Task: estimate the GGA-PBEsol result for the chromium selenide Cr5Se4 [I4/m].
Answer: volume per atom 14.9 Å³/atom

Q: What does r²SCAN give for intermetallic Ba4Pt2Au [I-42d]?
A: The interband ε_2 at 0.5 eV is 31, the interband ε_2 at 0.75 eV is 30, the interband ε_2 at 1 eV is 23, the interband ε_2 at 1.25 eV is 22, the interband ε_2 at 1.5 eV is 17 and the interband ε_2 at 2 eV is 5.7.

Q: What does r2SCAN+U give for CoSiO3 [Pbca]?
A: The electron density-of-states effective mass is 25 m_e, the 300 K effective density of conduction-band states N_C is 3.2e+21 cm⁻³, the energy offset of the next same-spin conduction band is 0.00 eV, the effective mass of a hole (m*_h) is 29 m_e, the valence band DOS mass is 13 m_e and the VB effective density of states at room temperature is 1.1e+21 cm⁻³.

Task: estimate the r²SCAN result for a (001) film of HfAg (about 13 Å thick, with Zr for the outermost Hf).
Answer: E_vac − E_F 4.15 eV

Q: What does HSE06 + spin-orbit coupling give for conduction-band electrons in barium sulfide (BaS) [Pm-3m]?
A: The peak relaxation-time-normalized power factor at room temperature is 7.2 ×10¹⁰ W/(m K² s), the peak relaxation-time-normalized power factor at 600 K is 20 ×10¹⁰ W/(m K² s) and the peak relaxation-time-normalized power factor at 900 K is 37 ×10¹⁰ W/(m K² s).

Q: What does r2SCAN with HSE06 band edges give for a Fe dopant on a Ca site (Fe_Ca) in strontium calcium oxide SrCa5O6 [C2/m] (site 4h at 0 0.17 0.5)?
A: The no. of unpaired electrons for defect charge +3 is 3, the no. of unpaired electrons for defect charge +2 is 4, the no. of unpaired electrons for defect charge +1 is 5, the no. of unpaired electrons for defect charge 0 is 4 and the no. of unpaired electrons for defect charge -1 is 3.

Q: What does r2SCAN+rVV10 give for RbTlZn2Br6 [C2/c]?
A: The zz component of the Zn electric-field-gradient tensor in its principal axis system is -4.18 ×10²¹ V/m², the asymmetry parameter of the electric field gradient at Zn is 0.81, the magnitude of the Zn quadrupole coupling constant is 12.3 MHz and the highest NQR transition frequency for Zn is 3.37 MHz.

Q: What does DD-RSH-CAM give for a vacant Se site (Va_Se) in La4 O7 Se3 Si2 [I41/amd] (site 4a at 0 0.75 0.12) (remark: further charges may be stable)?
A: The (2+/+) charge transition level above the VBM is 2.43 eV, the (2+/+) charge transition level below the CBM is 1.46 eV, the (+/0) charge transition level above the VBM is 3.17 eV and the (+/0) charge transition level below the CBM is 0.72 eV.

Task: estimate the r²SCAN result for the cadmium tin phosphide CdSnP14 [Pnma].
Answer: bandgap pressure coefficient α_P -52.9 meV/GPa, calculated band gap volume deformation potential 0.98 eV and inverse volume compressibility 18.6 GPa

Q: What does r²SCAN give for Ca2Au2Al [C2/c]?
A: The density of states at the Fermi level is 0.54 per eV per atom.

Task: estimate the r2SCAN+rVV10 with HSE06 band edges result for a vacant Te site (Va_Te) in Ge1 Te4 Y4 [C2/m] (site 4i at 0.4 0 0.6, in the growth that favours it most) (remark: further charges may be stable).
Answer: defect formation energy with E_F halfway between the VBM and CBM 1.74 eV

Q: What does r2SCAN+rVV10 give for Ba8 Bi3 Br4 P1 [R-3m]?
A: The energy above the convex hull is 53 meV/atom, the atomization energy per atom is 3.91 eV/atom, the ρ is 5.24 g/cm^3 and the SOC-corrected formation energy is -1.718 eV/atom.

Q: What does r2SCAN+U give for the lithium neptunium oxide Li2NpO4 [Pnma]?
A: The largest local spin moment inside an integration sphere is 0.94 μB and the min E(other magnetic orders) − min E(altermagnetic orders) is -0.4 meV per magnetic atom.

Task: estimate the r²SCAN result for intermetallic SrPdPtSn2 [P4/nmm].
Answer: reflectivity at 450 nm 49 %, reflectivity at 550 nm 64 %, reflectivity at 633 nm 66 % and reflectivity at 650 nm 66 %

Task: estimate the Eliashberg theory (on r2SCAN's linear response, with PBEsol's spin-orbit correction) result for the hafnium titanium nitride HfTiN2 [Fd-3m].
Answer: r2SCAN electronic specific heat coefficient γ, including any spin-orbit correction 6.77 mJ/(mol K²), anisotropic Eliashberg T_c (r2SCAN, with any spin-orbit correction) 12.9 K, electron-phonon interaction constant λ 0.84, superconducting transition temperature from isotropic Eliashberg theory 12.2 K, r2SCAN Fermi-surface spread of the superconducting gap Δ_k, including any spin-orbit correction 42 % and r2SCAN London penetration depth λ_L in the clean limit, including any SOC correction 41 nm

Q: What does r2SCAN + spin-orbit coupling give for the silver protactinium selenide AgPaSe3 [C2/m]?
A: The r2SCAN+SOC band gap is 0.96 eV.